Calculated properties

[PET-MAD, on structures that it relaxed and DFT didn't] Heusler Rh2MnSn (space group Fm-3m), (110) surface (remark: on (110)): barrier to splitting gaseous H2 by a learned potential, which relaxed the structures = 0.00 eV